{"compound": "monoclinic MnTe2S6", "space_group": "C2/m, #12", "system": "600 K", "method": "r2SCAN+rVV10", "cubic-to-harmonic force ratio in percent at classical thermal displacements": 24, "percent 4-phonon contribution to τ⁻¹ of heat-carrying phonons": 17, "coherence contribution to lattice thermal conductivity in percent": 16}
{"compound": "cubic ZnO2", "system": "Fe substituting for Zn, 12.5% Fe doping", "method": "AK13", "total magnetization of the cell [μB]": 4.001, "maximum local spin moment [μB]": 3.684}
{"compound": "rhombohedral Hf2ZrCu9", "space_group": "R-3m, #166", "method": "r2SCAN meta-GGA", "hafnium site moment [μB]": 0.09, "zirconium site moment [μB]": 0.24}
{"compound": "tetragonal HfNbMn2", "space_group": "I4/mmm, #139", "method": "r2SCAN meta-GGA", "plasma energy [eV]": 3.34, "rms band velocity at the Fermi level [×10⁵ m/s]": 3.75, "figure of merit ρ0λ [×10⁻¹⁶ Ω m²]": 18.2, "smallest principal plasma frequency [eV]": 2.30, "highest plasma frequency ωp in any direction [eV]": 3.75, "product of bulk resistivity and mean free path (ρ0λ) along the optimal axis [×10⁻¹⁶ Ω m²]": 15.0}
{"compound": "orthorhombic RbK2CdF5", "space_group": "Immm, #71", "method": "r2SCAN meta-GGA", "n(Rb 4p) per atom summed over filled states": 6.0, "Rb 4p-band center vs. VBM (occupied states) [eV]": -8.39, "n(K 3p) per atom summed over filled states": 6.0, "K 3p-band center vs. VBM (occupied states) [eV]": -10.55, "n(Cd 4d) per atom summed over filled states": 9.9, "Cd 4d-band center vs. VBM (occupied states) [eV]": -4.97}
{"compound": "amorphous Al0.52Zr0.2Si0.19Mg0.09O1.65", "method": "r2SCAN+rVV10", "remark": "a learned potential made the glass", "mass per unit volume [g cm⁻³]": 3.52}
{"compound": "KLiBeO2", "space_group": "C2/c", "method": "r2SCAN meta-GGA", "V/N [Å^3/atom]": 10}
{"compound": "film of cubic Sc3InN(100) on tetragonal Hf3Si2(100)", "method": "r2SCAN+rVV10", "work of separation [J m-2]": 2.92, "minimum distance across the interface d_min [Å]": 2.21, "contact potential difference Φ(Sc3InN) − Φ(Hf3Si2) [eV]": -0.52}
{"compound": "orthorhombic NaCdSb(001)", "space_group": "Pnma, #62", "system": "outermost layer Na, subsurface Sb, from the bulk band edges", "method": "r2SCAN+rVV10", "surface electron affinity χ [eV]": 3.0}
{"compound": "monoclinic Rb3Ca2PaS6", "space_group": "C2/m, #12", "method": "r2SCAN+rVV10", "mean atoms-in-molecules (AIM) basin volume for Rb [Å³]": 27.5, "mean atoms-in-molecules (AIM) basin volume for Ca [Å³]": 13.6, "mean atoms-in-molecules (AIM) basin volume for Pa [Å³]": 18.8, "mean atoms-in-molecules (AIM) basin volume for S [Å³]": 33.8}
{"compound": "HfZrTiNi2Pd2As4", "space_group": "Pm", "method": "r2SCAN meta-GGA", "n(Hf 5d) per atom summed over filled states": 3.1, "occupied Hf 5d band centre relative to EF [eV]": -3.31, "n(Zr 4d) per atom summed over filled states": 3.1, "occupied Zr 4d band centre relative to EF [eV]": -3.00, "n(Ti 3d) per atom summed over filled states": 2.9, "occupied Ti 3d band centre relative to EF [eV]": -2.19}
{"compound": "monoclinic AgIrTe4", "space_group": "P2/m, #10", "method": "r2SCAN+rVV10", "ρ × λ (worst axis) [×10⁻¹⁶ Ω m²]": 98.1}
{"compound": "tetragonal Sr2MnO2Cl2", "space_group": "I4/mmm, #139", "system": "ε = +1.6% along [001], all other strain components zero", "method": "r2SCAN meta-GGA", "lowest ω_opt(Γ) (< 0 if imaginary) [cm-1]": 86.76}
{"compound": "monoclinic Ra2CdO2Cl2", "space_group": "C2/m, #12", "method": "r2SCAN meta-GGA", "r2SCAN band gap without spin-orbit coupling [eV]": 3.59}
{"compound": "Na2Ni2USe4", "space_group": "P-1", "method": "r2SCAN meta-GGA", "electric field gradient (EFG) Vzz at sodium nuclei [×10²¹ V/m²]": -0.31, "asymmetry parameter η of the Na EFG tensor": 0.97, "magnitude of the Na quadrupole coupling constant [MHz]": 0.768, "highest Na NQR frequency [MHz]": 0.440, "electric field gradient (EFG) Vzz at nickel nuclei [×10²¹ V/m²]": -5.96, "asymmetry parameter η of the Ni EFG tensor": 0.69}
{"compound": "Mn2V3Sb(PO4)6", "space_group": "P1", "method": "r2SCAN+U", "⟨q_Bader⟩(Mn) [e]": 1.63, "⟨q_Bader⟩(V) [e]": 2.08, "⟨q_Bader⟩(Sb) [e]": 3.25, "⟨q_Bader⟩(P) [e]": 3.90, "⟨q_Bader⟩(O) [e]": -1.51}
{"compound": "NaTiSn(PO4)3", "space_group": "R3c", "system": "119Sn Mössbauer spectrum", "method": "r2SCAN meta-GGA", "Sn Mössbauer shift δ (w.r.t. CaSnO3 or SnO2) [mm/s]": -0.37, "Mössbauer quadrupole splitting of tin [mm/s]": -0.07, "electric field gradient (EFG) Vzz at tin nuclei [×10²¹ V/m²]": 0.87, "asymmetry parameter η of the Sn EFG tensor": 0.00}
{"compound": "cubic Rb2AgYbCl6", "space_group": "Fm-3m, #225", "method": "r2SCAN+rVV10", "electric field gradient (EFG) Vzz at chlorine nuclei [×10²¹ V/m²]": 6.50, "asymmetry parameter η of the Cl EFG tensor": 0.07, "magnitude of the Cl quadrupole coupling constant [MHz]": 12.8, "highest Cl NQR frequency [MHz]": 6.42}
{"compound": "RuAl(110) in contact with X1 oxyorthosilicate-structured La2SiO5(100)", "method": "r2SCAN+rVV10", "remark": "this method failed its lab check", "work of separation [J m-2]": 1.08, "interfacial work of adhesion (bounded above by 2γ of the metal) [J m-2]": 1.08, "Young contact angle θY [degrees]": 127}
{"compound": "orthorhombic Sc2Te3", "space_group": "Fddd, #70", "method": "HSE06 hybrid DFT", "computed energy band gap [eV]": 0.4}
{"compound": "CaCuPt2O6", "space_group": "C2/m", "method": "r2SCAN+U", "remark": "without scattering by spins", "lattice thermal conductivity along the a axis at 300 K from the Boltzmann transport equation with r2SCAN+U [W/(m K)]": 9.40, "r2SCAN+U phonon thermal conductivity in the b direction at 300 K from the Boltzmann transport equation [W/(m K)]": 17.55, "c-axis lattice thermal conductivity at 300 K from the Boltzmann transport equation with r2SCAN+U [W/(m K)]": 40.32, "largest eigenvalue of κ_lat (r2SCAN+U, phonon BTE, T = 300 K) [W/(m K)]": 40.36, "average lattice thermal conductivity of the isotopically pure crystal at 300 K (BTE, r2SCAN+U) [W/(m K)]": 22.88}
{"compound": "FeAl2I8", "space_group": "C2/m", "method": "r2SCAN+U+rVV10", "Al–I nearest-neighbor distance [Å]": 2.50, "Fe–I nearest-neighbor distance [Å]": 2.85}
{"compound": "orthorhombic Gd2GaGe", "space_group": "Amm2, #38", "method": "r2SCAN meta-GGA", "imaginary part of the dielectric constant due to interband transitions at 3 eV": 15, "imaginary part of the dielectric constant due to interband transitions at 5 eV": 9.1}
{"compound": "amorphous Co–Ti (50 at.% Co and 50 at.% Ti)", "method": "r2SCAN meta-GGA", "remark": "a learned potential made the glass", "isochoric specific heat capacity from harmonic phonons at 500 K [kJ/(kg K)]": 0.454, "isochoric specific heat capacity from harmonic phonons at 600 K [kJ/(kg K)]": 0.458}
{"compound": "wurtzite ZnO", "space_group": "P63mc, #186", "system": "Ag substituting for Zn paired with Al substituting for Zn", "method": "HSE06 hybrid DFT", "pairing energy (isolated defects minus complex) for (Ag_{Zn}–Al_{Zn})^{1+} formed from Ag_{Zn}^{0} + Al_{Zn}^{1+} [eV]": 0.19, "pairing energy (isolated defects minus complex) for (Ag_{Zn}–Al_{Zn})^{0} formed from Ag_{Zn}^{1-} + Al_{Zn}^{1+} [eV]": 0.61}
{"compound": "hexagonal CrCoP", "space_group": "P-62m, #189", "method": "r2SCAN meta-GGA", "electric field gradient (EFG) Vzz at chromium nuclei [×10²¹ V/m²]": -1.08, "asymmetry parameter η of the Cr EFG tensor": 0.74, "magnitude of the Cr quadrupole coupling constant [MHz]": 3.92, "highest Cr NQR frequency [MHz]": 2.13, "electric field gradient (EFG) Vzz at cobalt nuclei [×10²¹ V/m²]": 2.31, "asymmetry parameter η of the Co EFG tensor": 0.21}
{"compound": "monoclinic Rb2CdP2O7", "space_group": "P21/c, #14", "method": "r2SCAN meta-GGA", "n(O 2p) per atom summed over filled states": 5.1, "O 2p-band center vs. VBM (occupied states) [eV]": -2.50}
{"compound": "chalcopyrite AgInTe2(110)/cubic CdTe(110) heterointerface", "method": "HSE06 hybrid DFT", "remark": "not checked against measurements", "Ev(AgInTe2) - Ev(CdTe) [eV]": 0.29, "Ec(AgInTe2) - Ec(CdTe) [eV]": -0.20}
{"compound": "orthorhombic Y2PoSe2", "space_group": "Immm, #71", "method": "r2SCAN+rVV10 shifted to the HSE06 gap", "n(0)": 2.68, "optical dielectric constant": 7.21, "n at 589 nm": 3.12, "birefringence Δn at long wavelengths": 0.278, "Δn at 589 nm": 0.533, "energy at which direct absorption first reaches 1 per micrometre [eV]": 2.33}
{"compound": "tetragonal Sr2K2NiO2Te2", "space_group": "I4/mmm, #139", "method": "DFT (PBEsol)", "remark": "not the ground state", "magnetic moment per atom [μB per atom]": 0.1}
{"compound": "tetragonal YRh2PtB", "space_group": "P4/mmm, #123", "system": "same cell size and shape as LaRh2PtB", "method": "DFT (PBEsol)", "remark": "doubtful", "phonon resistivity ρph perpendicular to c at T = 300 K [μΩ cm]": 13.44, "phonon-limited resistivity along the c axis at 300 K [μΩ cm]": 32.42, "λe-ph": 0.052, "electron mean free path λ (300 K) [nm]": 100.4}
{"compound": "MgAs2Te2Se2", "space_group": "R-3m", "method": "vdW-DF-cx", "computed energy band gap [eV]": 0.6}